DFT results

Task: estimate the r2SCAN+rVV10 result for BaMgTe$_2$ (Pnma).
Answer: shear modulus 19 GPa and Young's modulus 47 GPa

Q: What does r2SCAN give for Mg$_3$Ta$_4$O$_{12}$F$_2$ (R$\bar{3}$m)?
A: The shear modulus is 87 GPa and the Young's modulus is 217 GPa.

Task: estimate the r2SCAN result for Ba$_2$NiSbO$_6$ (R$\bar{3}$m).
Answer: shear modulus 36 GPa and Young's modulus 97 GPa

Task: estimate the r2SCAN result for Nb$_5$Mn$_3$ (P4/mmm).
Answer: shear modulus 82.6 GPa, Young's modulus 220 GPa, Poisson ratio 0.33, density 8.57 g/cm³, hydrostatic bulk modulus 215 GPa and universal anisotropy index 0.33

Q: What does r2SCAN+rVV10 give for TaNb$_2$Te$_6$ (Cm)?
A: The shear modulus is 26.3 GPa, the Young's modulus is 65.0 GPa, the Poisson ratio is 0.23, the density is 7.83 g/cm³, the hydrostatic bulk modulus is 36.9 GPa and the universal anisotropy index is 2.0.

Task: estimate the r2SCAN result for orthorhombic palladium diselenide.
Answer: shear modulus 19 GPa and Young's modulus 49 GPa

Task: estimate the r2SCAN result for Zr$_2$ZnN (Cmcm).
Answer: shear modulus 93 GPa and Young's modulus 232 GPa

Task: estimate the r2SCAN result for Sr$_2$Y$_2$Sn$_2$S (I4/mmm).
Answer: shear modulus 30.6 GPa, Young's modulus 75.5 GPa, Poisson ratio 0.23, density 4.51 g/cm³, hydrostatic bulk modulus 46.8 GPa and universal anisotropy index 0.83

Q: What does r2SCAN+rVV10 give for Cd$_5$Te$_4$Se (P3m1)?
A: The shear modulus is 13 GPa and the Young's modulus is 36 GPa.

Task: estimate the r2SCAN result for MgHf$_2$Ta$_2$N$_6$H$_2$ (R$\bar{3}$m).
Answer: shear modulus 88.3 GPa and Young's modulus 210 GPa

Task: estimate the r2SCAN+U+rVV10 result for CsMn$_4$NCl$_6$ (Pm).
Answer: shear modulus 11 GPa and Young's modulus 28 GPa

Task: estimate the r2SCAN result for VAgSb (P4/nmm).
Answer: shear modulus 25.2 GPa, Young's modulus 67.7 GPa, Poisson ratio 0.35, density 7.56 g/cm³, hydrostatic bulk modulus 73.5 GPa and universal anisotropy index 2.4